Li4NiFeO6 (C2) by r²SCAN+U -> volume of the unit cell 191.8 Å³, number of formula units Z 2
InSbO3 (R-3) by r2SCAN -> volume of the unit cell (hexagonal axes) 532.5 Å³, number of formula units Z 6
Cs3CdPu2S6 (C2/m) by r²SCAN+rVV10 -> volume of the unit cell (24 atoms) 692.6 Å³
LiZn4AsSe3 (P63mc) by HSE06+D3 -> volume of the unit cell 367.4 Å³, number of atoms in the cell 18
KInC2O6 (R-3) by HISS -> volume of the unit cell (hexagonal axes) 393.6 Å³, number of formula units Z 3
FePd6Bi (Fm-3m) by r2SCAN -> volume of the unit cell 505.6 Å³, number of formula units Z 4, volume per atom 15.80 Å³
AgAuIn2S4 (I-4) by WC -> volume of the unit cell 381.1 Å³, number of atoms in the cell 16
YPtCrO5 (Pna21) by r²SCAN+U -> volume of the unit cell 352.3 Å³, number of formula units Z 4
LiCN (Pnma) by r2SCAN -> volume of the unit cell 209.5 Å³, number of atoms in the cell 12
Sn2GeSiO8 (I-4) by r2SCAN -> volume of the unit cell 241.9 Å³, number of formula units Z 2
simple cubic Bi by r2SCAN -> volume of the unit cell 34.52 Å³, number of atoms in the cell 1
Pt3In2Ga (P6/mmm) by r²SCAN+rVV10 -> volume of the unit cell 117.1 Å³, number of atoms in the cell 6, volume per atom 19.52 Å³
Nb3VO6(SO4)4 (P2) by r²SCAN+rVV10 -> volume of the unit cell 756.6 Å³, number of formula units Z 2
BaSrY2S5 (P21/m) by r2SCAN -> volume of the unit cell (72 atoms) 1893 Å³, volume per atom 26.29 Å³
zinc-blende SiGe by GFN1-xTB (tight binding) -> volume of the unit cell 185.1 Å³, number of formula units Z 4
RaSrBr4 (R-3m) by r²SCAN+rVV10 -> volume of the unit cell (hexagonal axes) 659.2 Å³, number of atoms in the cell 18